Simulation summary

DFT-PBE run on Nb3Sb (space group Pm-3n) finished: lowest optical phonon frequency at Γ (imaginary shown as negative) = 104.4 cm^-1
r²SCAN+rVV10 run on (001) tetragonal LiRhBi surface (space group P4/nmm) finished: surface formation energy = 0.42 J m⁻²
DFT-PBEsol run on rhombohedral RbSe3Cl (space group R3m) (remark: without LO-TO splitting) finished: highest optical phonon frequency at Γ = 294 cm^-1
DFT (r2SCAN) run on orthorhombic LaGaOS2 (space group Pbcm) finished: D_calc = 5.16 g/cm^3, crystal binding energy relative to isolated atoms = 5.26 eV atom⁻¹
DFT (r2SCAN) run on orthorhombic Sc7Zr2Cl11 (space group Amm2) finished: maximum atomic magnetic moment μ_max = 0.28 μ_B, magnetic polarization J = 0.02 T, magnitude of the spin polarization at the Fermi level = 69 %, energy change from FM to the most stable non-FM ordering = -1 meV per magnetic atom
PBEsol on HSE06 bands + SOC run on cubic BN (space group F-43m) finished: direction-averaged μe at room temperature = 1050 cm²/(V s), 300 K hole mobility μp, avg. over crystal directions = 321.4 cm²/(V s) [measured: electron mobility = 200 cm²/(V s) (cubic, 300 K), hole mobility = 500 cm²/(V s) (cubic, 300 K)]
DFT (r2SCAN) run on orthorhombic Cd4AsSe2Cl (space group Pmn2_1) finished: mh* along the lightest direction = 0.86 m_0, mh* along the heaviest direction = 9.60 m_0, hole density-of-states effective mass = 2.67 m_0, separation ΔE between the top valence band and the next lower band at the hole band edge = 0.18 eV, smallest separation ΔE_min to the next band for near-edge hole states = 0.00 eV, energy separation between the VBM and the opposite-spin valence band edge = 0.00 eV
GW (G0W0 from LDA) run on trigonal SrGaSiH (space group P3m1) finished: theoretical band gap Eg = 0.81 eV
r²SCAN+rVV10 run on Cu2Hg(CN)4 (space group P1) finished: D_calc = 4.18 g/cm^3, crystal binding energy relative to isolated atoms = 4.88 eV atom⁻¹
Stillinger-Weber (force field) run on zinc-blende ZnSe (space group F-43m), -1% biaxial strain in the (111) plane finished: lowest optical phonon frequency at Γ (imaginary shown as negative) = 340.8 cm^-1
PBEsol+DMFT at 600 K run on monoclinic Fe(OH)3·H2O (space group Pc), double counting: following, kelvin: 600 finished: DMFT magnetic-ion character of the band-edge states (lesser of the two edge values, 0 if there is no gap or a broad band defines it) = 45 %
r²SCAN+rVV10 run on tetragonal KCoO2 (space group P4_12_12) finished: theoretical direct gap Eg^dir = 0.64 eV
r²SCAN+rVV10, averaged at 300 K run on monoclinic Na2ZrO3 (space group C2/c) finished: average effective mass of holes = 4.38 m_0
DFT-PBEsol run on trigonal Sc2GaN3 (space group P-3m1) finished: lowest optical phonon frequency at Γ (imaginary shown as negative) = 115.7 cm^-1, average lattice thermal conductivity at room temperature = 10.61 W/m·K, lattice thermal conductivity perpendicular to the c axis at room temperature = 12.01 W/m·K, Tr(κL)/3 at room temperature with zero isotopic mass variance = 10.66 W/m·K
AM05 run on SiGe (space group Pnma), +2% uniaxial strain along [010] (remark: doubtful: the gap is so narrow that the bands may be crossed or inverted) finished: theoretical band gap Eg = 0.06 eV [measured: Si0.5Ge0.5 (alloy, amorphous): optical gap = 1.45 eV (film, hydrogenated a-Si,Ge:H, about 50 at.% Ge, glow discharge, Tauc plot)]
DFT-PBEsol run on BeHg3S4 (space group P-43m) finished: effective mass of electrons = 0.08 m_0